Simulation summary

formula; space group; system; theory; remark; result
Zn7Ga3; C2/m; -; DFT (r2SCAN); -; "bare plasma frequency ωpl 8.26 eV; √⟨v_F²⟩ 13.3 ×10⁵ m/s; product of resistivity and mean free path 10.3 ×10⁻¹⁶ Ω m²; smallest intraband plasma frequency 6.35 eV; ħω_p (max) 9.18 eV; ρλ product along the best axis 8.58 ×10⁻¹⁶ Ω m²"
tetragonal Fr2NbSeBr5 (1 0 0); I4mm; 15.1 Å film; PET-MAD-S 1.6+D3(BJ) (machine-learned potential); -; surface energy 0.26 J/m²
monoclinic TlLaP2Se6; P21/c; -; r²SCAN+rVV10 shifted to the HSE06 gap; -; "refractive index along the b axis at 589 nm 2.92; RI at 589 nm (vibration direction 8° from a) 2.93; refractive index at 589 nm for light polarized nearly perpendicular to the ab plane 3.09"
hexagonal thallium iridium sulfide TlIrS2; P63/mmc; -; PET-OMat-S (machine-learned potential); without LO-TO splitting; maximum zone-center phonon frequency (no LO-TO splitting) 306 cm^-1
CuCoGeS4; Imma; -; DFT (r2SCAN); -; "number of electrons in occupied 4p states per Ge atom 2.2; number of electrons in occupied 3p states per S atom 4.6; occupied S 3p band center relative to the valence band maximum -3.84 eV"
orthorhombic palladium zirconium germanide Pd2ZrGe; Cmcm; -; DFT (r2SCAN); -; average interband contribution to Im(ε) in the 800–2500 nm range 24
orthorhombic rhodium platinum boride Rh3Pt3B2; Cmcm; -; DFT (r2SCAN); -; "real part of the dielectric constant at a wavelength of 633 nm -13; imaginary relative permittivity (2nk) at 633 nm 23"
orthorhombic B2NP; Pmc21; +3.6% biaxial strain in the (001) plane, other dimensions held; hybrid DFT (HSE06); -; calculated bandgap energy 1.85 eV